Simulation summary

Q: What does PET-MAD-S 1.6 (machine-learned potential) give for anatase HfO2 (space group I41/amd)?
A: The unit-cell volume is 168.6 Å³, the number of formula units Z is 4 and the volume per atom is 14.05 Å³.